ZrLaN2 (No. 123) by r2SCAN+rVV10 => unit cell volume 60.44 Å³, number of formula units Z 1
AlZn2Ta (No. 123) by DFT-r2SCAN => unit cell volume 59.60 Å³, number of formula units Z 1
W3VS2Se6 (No. 6) by PBE+D3(BJ) => unit cell volume 227.3 Å³, number of formula units Z 1, volume per atom 18.94 Å³
Au2Fe3MnC2 (No. 6) by PET-OMat-S (machine-learned potential) => unit cell volume 93.61 Å³, number of atoms in the cell 8, volume per atom 11.70 Å³